Simulation summary

compound  space group  method  remark  result
orthorhombic CaMoO$_{3}$  No. 62  r2SCAN+U+rVV10  -  unit cell volume 237.8 Å³; number of formula units Z 4; volume per atom 11.89 Å³
rhombohedral MgSiN$_{2}$ (magnesium silicon nitride)  No. 166  SevenNet-0+D3(BJ) (machine-learned potential)  -  cell volume V (hexagonal axes) 100.2 Å³; number of atoms in the cell 12
tetragonal CaLu$_{2}$O$_{2}$F$_{4}$  No. 139  HSE06 hybrid DFT  -  unit cell volume (Z = 2) 234.4 Å³; volume per atom 13.02 Å³
tetragonal Cu$_{4}$Cl$_{2}$IBr  No. 82  HSE06 hybrid DFT  -  cell volume V (16 atoms) 368.1 Å³
orthorhombic Rh$_{2}$CdIn$_{3}$  No. 69  r2SCAN meta-GGA  -  unit cell volume (Z = 4) 504.6 Å³
tetragonal Rh$_{4}$Ir$_{5}$  No. 139  r2SCAN meta-GGA  -  cell volume V 251.8 Å³; number of formula units Z 2; volume per atom 13.99 Å³
monoclinic BaP$_{3}$  No. 12  B3PW91  -  volume of the unit cell (16 atoms) 398.7 Å³
orthorhombic ScNi$_{4}$Al  No. 65  DFT (PBEsol)  -  unit cell volume (12 atoms) 154.5 Å³
orthorhombic AgAlTe$_{2}$ (silver aluminum telluride)  No. 43  DFT (PBEsol)  doubtful: it relaxed to a cell whose proportions differ from the given one's by over 8%  cell volume (Z = 8) 957.2 Å³
tetragonal Ca$_{4}$PSbO  No. 107  DFT (PBEsol)  -  unit cell volume (14 atoms) 326.6 Å³
tetragonal CaRuPtSi$_{2}$  No. 119  MS1  -  unit-cell volume 167.8 Å³; number of formula units Z 2
monoclinic Ta$_{3}$Mo$_{2}$VC$_{6}$  No. 6  SevenNet-0 (machine-learned potential)  -  unit cell volume 128.4 Å³; number of formula units Z 1
AuCuInBi  P3m1  PET-OMat-S (machine-learned potential)  -  unit cell volume (Z = 1) 90.40 Å³
orthorhombic LaMg$_{7}$  No. 71  r2SCAN+rVV10  -  cell volume V 397.0 Å³; number of formula units Z 2
Mg2TiSnO6  R3  DFT (PBE)  -  cell volume (hexagonal axes) 339.1 Å³; number of formula units Z 3
monoclinic NaBaBS$_{3}$  No. 12  r2SCAN meta-GGA  -  unit cell volume 554.2 Å³; number of formula units Z 4